Simulation summary

Ca4CuAl3 (Pmm2)
functional: DFT (r2SCAN)
wavelength of the reflectance dip: 530 nm
reflectivity at the dip: 55 %

V4WRu3 (Pmmm)
functional: DFT (r2SCAN)
wavelength of the reflectance dip: 550 nm
reflectivity at the dip: 61 %

HfPdPt (I4mm)
functional: DFT (r2SCAN)
wavelength of the reflectance dip: 500 nm
reflectivity at the dip: 37 %

CaMgPd2Ga2 (P-3m1)
functional: DFT (r2SCAN)
wavelength of the reflectance dip: 430 nm
reflectivity at the dip: 35 %